When NiSnBr6 [P-31c] is calculated with r²SCAN+U+rVV10, the cell volume (16 atoms) is 453.8 Å³ and the volume per atom is 28.36 Å³.

We ran MACE-MPA-0+D3(BJ) (machine-learned potential) on Sr2Li2MgO2Se2 [I4/mmm] and found that its cell volume (Z = 2) is 303.7 Å³.

When monoclinic MoTiSiGe3 [C2, No. 5] is calculated with AM05, the volume of the unit cell (12 atoms) is 176.7 Å³.

When trigonal ordered Hf0.2Ti0.8Te2 [P-3m1, No. 164] is calculated with r²SCAN+rVV10, the unit cell volume is 419.1 Å³ and the number of atoms in the cell is 15.

When YAlCO [R-3m] is calculated with r²SCAN, the unit-cell volume (hexagonal axes) is 320.6 Å³, the number of atoms in the cell is 24 and the volume per atom is 13.36 Å³.

When trigonal CaZn2Sb2 [P-3m1, No. 164] is calculated with GGA-PBEsol, the cell volume V (Z = 1) is 123.4 Å³ and the volume per atom is 24.69 Å³.

When cubic RhCo7 [Fm-3m, No. 225] is calculated with GGA-PBEsol, the cell volume (32 atoms) is 350.5 Å³.

When Ca6N2BiSb [Fm-3m] is calculated with GGA-PBE, the volume of the conventional unit cell (Z = 4) is 938.1 Å³.

When trigonal Ga3SiCN3 [P3m1, No. 156] is calculated with r²SCAN, the cell volume is 88.48 Å³ and the number of formula units Z is 1.

We ran PET-OMat-S (machine-learned potential) on ZrNbTi2Ge2Si6 [C2] and found that its cell volume (Z = 2) is 370.8 Å³ and its volume per atom is 15.45 Å³.

When orthorhombic ordered W0.25Mo0.75 [Immm, No. 71] is calculated with HISS, the unit-cell volume is 123.4 Å³, the number of atoms in the cell is 8 and the volume per atom is 15.43 Å³.

We ran GGA-PBEsol on In5AsSb4 [I-4] and found that its unit cell volume is 665.9 Å³ and its number of formula units Z is 2.

When tetragonal AgCu8 [I4/mmm, No. 139] is calculated with r²SCAN+rVV10, the volume of the unit cell is 215.0 Å³ and the number of atoms in the cell is 18.

We ran r²SCAN+U on monoclinic Bi16Ni7VO48 [C2/m, No. 12] and found that its volume of the unit cell is 1829 Å³ and its number of formula units Z is 2.

We ran AM05 on monoclinic GaAlSe3 [Cm, No. 8] and found that its volume of the unit cell (Z = 4) is 445.8 Å³ and its volume per atom is 22.29 Å³.

When monoclinic C2H6Ca [P21/c, No. 14] is calculated with r²SCAN+D3(BJ), the volume of the conventional unit cell is 323.4 Å³ and the number of formula units Z is 4.

We ran rVV10 on Mo3ReSe8 [Pmm2] and found that its conventional cell volume (12 atoms) is 255.0 Å³.

We ran HSE on HfAu4Zn [Cmmm] and found that its unit cell volume (Z = 2) is 210.3 Å³.

When tetragonal Mg6Zn5In2Sb2O18F2 [I-4, No. 82] is calculated with r²SCAN, the cell volume (Z = 4) is 1603 Å³ and the volume per atom is 11.45 Å³.

When Ba2Cu6In [P-3m1] is calculated with GGA-PBEsol, the volume of the conventional unit cell (9 atoms) is 175.7 Å³.

We ran r²SCAN on Rb2LiI3Br6 [C2/m] and found that its volume of the unit cell (24 atoms) is 953.3 Å³.

We ran GGA-PBE on α-caesium lead triiodide [Pm-3m, No. 221] and found that its unit cell volume is 267.3 Å³ and its number of atoms in the cell is 5.

We ran r²SCAN on hexagonal LaCoNi4 [P6/mmm, No. 191] and found that its cell volume V (12 atoms) is 168.5 Å³.

When monoclinic PtI2Br [C2/c, No. 15] is calculated with GGA-PBEsol, the conventional cell volume (32 atoms) is 985.9 Å³.

When C15 NaPt2 [Fd-3m] is calculated with GGA-PBE, the unit-cell volume (Z = 8) is 435.4 Å³.

When cubic NiAg7 [Fm-3m, No. 225] is calculated with LAK, the cell volume V (32 atoms) is 583.6 Å³.

When tetragonal Na2CuSbS4 [I-42m, No. 121] is calculated with PET-OMAD-S (machine-learned potential), the volume of the unit cell is 383.9 Å³, the number of formula units Z is 2 and the volume per atom is 23.99 Å³.

We ran r²SCAN+rVV10 on orthorhombic Cs2PdS2 [Immm, No. 71] and found that its conventional cell volume (10 atoms) is 285.4 Å³ and its volume per atom is 28.54 Å³.

When orthorhombic BaCd2O3 [Immm, No. 71] is calculated with MACE-MPA-0 (machine-learned potential), the unit-cell volume is 195.1 Å³ and the number of atoms in the cell is 12.

When Cd4S2SeTe [R3m] is calculated with PET-OMat-S (machine-learned potential), the cell volume (hexagonal axes, 24 atoms) is 562.5 Å³ and the volume per atom is 23.44 Å³.

When trigonal Ni8AuInSn2 [P3m1, No. 156] is calculated with HSE, the unit-cell volume is 160.8 Å³, the number of atoms in the cell is 12 and the volume per atom is 13.40 Å³.

We ran r²SCAN on cubic MgAu2Al [Fm-3m, No. 225] and found that its unit cell volume (16 atoms) is 265.8 Å³ and its volume per atom is 16.61 Å³.